[LAK] CuCd(SeO3)2 (P21/c): total spin moment per formula unit = 1.0 μB
[r²SCAN] Li4Fe6O11 (C2): net moment per formula unit = 0.00 μB
[r²SCAN+U] NiPd2Cl6 (C2/m): net magnetic moment = 0.00 μB per formula unit
[r²SCAN] ScTi2N3 (C2/m): magnetic moment per formula unit = 0.00 μB
[r²SCAN+U] CsLuNiO3 (Cmcm): magnetic moment per formula unit = 0.00 μB
[HSE06] CaMnCl4 (P2/m) (remark: other calculations of this phase find no net moment): net magnetic moment = 5.00 μB/formula unit
[r²SCAN+rVV10] Cu3In2Sb4 (C2/m): net magnetic moment = 0.00 μB per formula unit
[RPBE] RhCo3 (Cmmm) (remark: another spin order may be lower): net magnetic moment per formula unit = 5.98 μB
[r²SCAN] CoNiAgCu (Pmm2) (remark: another spin order may be lower): net magnetic moment per formula unit = 2.55 μB
[r²SCAN+U] Ca3CoAl4O10 (Pca21): net moment = 3.00 μB/formula unit
[r²SCAN] cadmium metaphosphate (CdP2O6) (I-4): net magnetic moment per formula unit = 0.00 μB
[r²SCAN] Sc4Ta2B6N3 (P-3m1): net moment = 0.00 μB/formula unit
[r²SCAN+rVV10] Bi2OSe2 (P4/nmm): net magnetic moment per formula unit = 0.00 μB
[r²SCAN] Mn2InN (Cmcm): net moment = 0.00 μB/formula unit
[r²SCAN] Ca2Co3Ni3B4 (P6/mmm): total spin moment = 0.00 μB/formula unit
[r²SCAN] La2NdO4 (P3m1) (remark: 4f moments left out; the magnetic order is undecided): net moment = 1.00 μB/formula unit
[r²SCAN+rVV10] GaSCl (Pmn21): net moment = 0.00 μB/formula unit
[vdW-DF-cx] Sn3Se2S (P21/m): magnetic moment = 0.00 μB/formula unit
[PBE] Co3RuGeSi3 (R3) (remark: another spin order may be lower): total spin moment = 0.98 μB per formula unit
[r²SCAN] GdMnHf16(CN2)9N18 (P3) (remark: the magnetic order is undecided): net moment per formula unit = 5.00 μB
[r²SCAN] V4Zn (I4/mmm): magnetic moment per formula unit = 0.00 μB
[r²SCAN] MgPtTe (F-43m): total spin moment = 0.00 μB/formula unit
[rev-vdW-DF2] Sn5Sb2 (R-3m): magnetic moment per formula unit = 0.00 μB
[HSE06] Ga4SnSb2Te (I-42m): magnetic moment = 0.00 μB per formula unit